Within r²SCAN, Na₂Ir₃CdGe₄ [C222, #21] is found to have a unit-cell volume of 370.2 Å³ and a number of atoms in the cell of 20. Cu4Mn7O16 [C2221] was studied in r²SCAN, where its unit-cell volume (Z = 4) equals 1104 Å³ and its volume per atom equals 10.22 Å³. YAu₄Sn₂ [R-3m, #166] was studied in r²SCAN, where its unit-cell volume (hexagonal axes, Z = 3) equals 463.1 Å³. H4B2O4 [P21/c] was studied in PBEsol, where its unit-cell volume equals 385.2 Å³ and its number of formula units Z equals 4. Within r²SCAN, AgAu₃In₈ [P422, #89] is found to have a unit-cell volume (12 atoms) of 266.8 Å³. Within r2SCAN+U, LiLa₂FeO₆ [R-3, #148] is found to have a unit-cell volume (hexagonal axes, Z = 3) of 338.4 Å³. Within r2SCAN+rVV10, Pb₂SbF [R-3m, #166] is found to have a unit-cell volume (hexagonal axes, 12 atoms) of 304.8 Å³. CaRh₃Si₂ [P6/mmm, #191] was studied in r²SCAN, where its unit-cell volume (Z = 1) equals 96.41 Å³. Within r²SCAN, NaInO₂ [I-42d, #122] is found to have a unit-cell volume of 246.9 Å³ and a number of atoms in the cell of 16. Within PBEsol, NbMnCoAl [F-43m, #216] is found to have a unit-cell volume of 203.3 Å³ and a number of formula units Z of 4. TiReSSe₃ [P3m1, #156] was studied in BEEF-vdW, where its unit-cell volume (Z = 1) equals 129.2 Å³. Within PET-OMat-S (machine-learned potential), TiNb₂Ni₂Ru [I4/mmm, #139] is found to have a unit-cell volume (24 atoms) of 351.0 Å³ and a volume per atom of 14.62 Å³. Within r²SCAN, BaRuIrB2 [C2/c] is found to have a unit-cell volume (Z = 4) of 320.8 Å³. Within PBEsol, MgBeGe₂As₄ [I-4, #82] is found to have a unit-cell volume of 352.4 Å³ and a number of atoms in the cell of 16. Within PBEsol, CsKCdPbO4 [P2/m] is found to have a unit-cell volume (8 atoms) of 134.0 Å³. HfPtSi [F-43m, #216] was studied in PBEsol, where its unit-cell volume equals 219.9 Å³ and its number of formula units Z equals 4.